Computed values

Formula	Space group	Functional	Unit cell volume (16 atoms) [Å³]	Volume per atom [Å³]
orthorhombic ordered RbAuSe0.5S1.5	Amm2, #38	PBEsol	428.2	26.76